DFT results

Formula & Space group & Case & Method & Remark & Result & lab value \\
\hline
Cu$_{4}$Ni & I4/m & - & PBEsol & - & electronic DOS in a window of about ±0.4 eV centered on the Fermi energy 0.539 states/eV per atom; highest Γ-point phonon frequency of the simulation cell 272.3 cm⁻¹ & - \\
Ti2Se3Te & P-6m2 & on the lattice of Mo2Se3Te & TASK & - & electronic DOS in a window of about ±0.4 eV centered on the Fermi energy 0.522 states/eV per atom & - \\
Fe$_{3}$MnSe$_{4}$ & P$\bar{4}$2m & - & rev-vdW-DF2 & - & electronic DOS in a window of about ±0.4 eV centered on the Fermi energy 1.009 states/eV per atom; spin polarization around the Fermi energy -27.79 %; largest local spin magnetic moment μ$_{spin}$ 2.171 μ_B & - \\
PdTiGe & P$\bar{6}$2m & - & HSE06 & - & electronic DOS in a window of about ±0.4 eV centered on the Fermi energy 0.345 states/eV per atom & - \\
ZnPt$_{2}$CaSi & P4/nmm & - & LDA & - & electronic DOS in a window of about ±0.4 eV centered on the Fermi energy 0.472 states/eV per atom & - \\
CoFeMn$_{2}$ & I4/mmm & zinc on the manganese site, 1 in every 16 substituted & N12 & doubtful & electronic DOS in a window of about ±0.4 eV centered on the Fermi energy 1.113 states/eV per atom; spin polarization around the Fermi energy -8.63 %; total spin moment m$_{s}$ of the cell 7.937 μ_B; largest local spin magnetic moment μ$_{spin}$ 1.978 μ_B & - \\
HfZr2TaSe8 & P2/m & - & r2SCAN+rVV10 & - & electronic DOS in a window of about ±0.4 eV centered on the Fermi energy 0.290 states/eV per atom & - \\
ZrScLa$_{2}$As$_{4}$ & P2/m & neutral missing lanthanum atom (site 1 of 2), 32-site supercell & HSE06 & - & electronic DOS in a window of about ±0.4 eV centered on the Fermi energy 0.129 states/eV per atom & - \\
CuPdSn & I4/mmm & - & HSE06 & - & electronic DOS in a window of about ±0.4 eV centered on the Fermi energy 0.302 states/eV per atom & - \\
MnB$_{2}$ (manganese diboride) & Cmmm & - & HSE06 & not the ground state; doubtful: it relaxed to a cell whose proportions differ from the given one's by over 8% & electronic DOS in a window of about ±0.4 eV centered on the Fermi energy 0.271 states/eV per atom; spin polarization around the Fermi energy 20.18 %; largest local spin magnetic moment μ$_{spin}$ 4.004 μ_B & MnB2 (P6/mmm): ordered moment 2.6 μB (for Mn, 77 K) \\
Nb2W2Se5Te3 & P1 & - & r2SCAN+D3(BJ) & - & electronic DOS in a window of about ±0.4 eV centered on the Fermi energy 0.476 states/eV per atom & - \\
ordered In$_{1.5}$Al$_{1.5}$NAs$_{2}$ & P3m1 & germanium on the arsenic site (site 3 of 4), 1 in every 12 substituted & LDA & - & electronic DOS in a window of about ±0.4 eV centered on the Fermi energy 0.132 states/eV per atom & - \\
TaTiCN & C2/m & - & LDA & - & electronic DOS in a window of about ±0.4 eV centered on the Fermi energy 0.373 states/eV per atom & - \\
Ag$_{5}$Ge & Amm2 & - & HSE06 & - & electronic DOS in a window of about ±0.4 eV centered on the Fermi energy 0.292 states/eV per atom & - \\
Zr$_{2}$HfCo$_{6}$Si$_{6}$ & I4/mmm & bismuth on the silicon site (site 1 of 3), 4.17% Bi-doped & PBEsol & - & electronic DOS in a window of about ±0.4 eV centered on the Fermi energy 0.597 states/eV per atom & - \\
NbHf$_{3}$O$_{8}$ & Cmmm & [001] axis strained uniaxially by +1% & HSE06 & doubtful: a missing or small moment may come from starting with too little spin, or none & electronic DOS in a window of about ±0.4 eV centered on the Fermi energy 0.257 states/eV per atom & - \\
Sc$_{2}$InYTe$_{2}$ & P4mm & - & vdW-DF2 & - & electronic DOS in a window of about ±0.4 eV centered on the Fermi energy 0.981 states/eV per atom & - \\
Al$_{4}$Cu$_{4}$WTa$_{3}$ & Cm & neutral missing tantalum atom (next to 7 Al, 5 Cu and 4 Ta), 36-site supercell & LDA & - & electronic DOS in a window of about ±0.4 eV centered on the Fermi energy 0.475 states/eV per atom & - \\
InB4P5 & Cm & neutral In-on-P antisite (next to 3 B), 30-atom cell & HSE06 & - & electronic DOS in a window of about ±0.4 eV centered on the Fermi energy 0.078 states/eV per atom & - \\
LiWF6 & Fm-3m & Mg substituting for Li, 1 in 4 & BEEF-vdW & doubtful: the average over energy may be far from the value at the Fermi level itself, and can even change the other way & electronic DOS in a window of about ±0.4 eV centered on the Fermi energy 0.962 states/eV per atom & - \\
ZrLiSe$_{2}$ & P$\bar{3}$m1 & - & HSE06 & - & electronic DOS in a window of about ±0.4 eV centered on the Fermi energy 0.337 states/eV per atom & - \\
InPd$_{3}$Ag$_{3}$Sb & Imm2 & - & r2SCAN & - & electronic DOS in a window of about ±0.4 eV centered on the Fermi energy 0.364 states/eV per atom & - \\
ZrHf$_{2}$Se$_{5}$Te & Cm & - & rev-vdW-DF2 & - & electronic DOS in a window of about ±0.4 eV centered on the Fermi energy 0.162 states/eV per atom & - \\
WTa$_{2}$Zr$_{2}$C$_{5}$ & Cm & - & PBEsol & - & electronic DOS in a window of about ±0.4 eV centered on the Fermi energy 0.298 states/eV per atom & - \\